{"formula": "monoclinic Ga2LaAg3O6", "sg": "C2/m, no. 12", "case": "+2% strain along [100], no Poisson relaxation", "xc": "r2SCANh+SOC", "calculated smallest direct gap [eV]": 2.078}
{"formula": "trigonal Mn2SrSb2", "sg": "P-3m1, no. 164", "xc": "r2SCAN+rVV10", "vibrational free energy (50 K) [meV/atom]": 23, "vibrational free energy (100 K) [meV/atom]": 17, "vibrational free energy (200 K) [meV/atom]": -7, "vibrational free energy (298 K) [meV/atom]": -43, "vibrational free energy (600 K) [meV/atom]": -198, "vibrational free energy (1000 K) [meV/atom]": -463}
{"formula": "YAg(SeO4)2", "sg": "R-3", "xc": "r2SCAN meta-GGA", "remark": "has imaginary modes; without LO-TO splitting", "highest zone-center phonon [cm⁻¹]": 956}
{"formula": "VRh7", "sg": "Fm-3m", "xc": "HSE06 hybrid DFT", "remark": "without LO-TO splitting", "highest zone-center phonon [cm⁻¹]": 267}